Q: What does r²SCAN give for SnNb6S8 [P-3]?
A: The per-atom electron population of the occupied Sn(5s) states is 1.9, the band center ε_5s − EF of occupied Sn states is -7.04 eV, the per-atom electron population of the occupied Sn(5p) states is 1.8, the per-atom electron population of the occupied Nb(4d) states is 4.2, the band center ε_4d − EF of occupied Nb states is -3.16 eV and the per-atom electron population of the occupied S(3p) states is 4.5.

Task: estimate the r²SCAN result for Sc3GaN [Pm-3m].
Answer: average imaginary part of the interband relative permittivity (800–2500 nm) 4.5